Simulation summary

Task: estimate the r2SCAN result for the strontium gold aluminum germanide Sr3AuAl3Ge2 (P-62m, #189).
Answer: average net Bader charge per Sr atom 1.31 e, average net Bader charge per Au atom -2.38 e, average net Bader charge per Al atom 0.65 e and average net Bader charge per Ge atom -1.75 e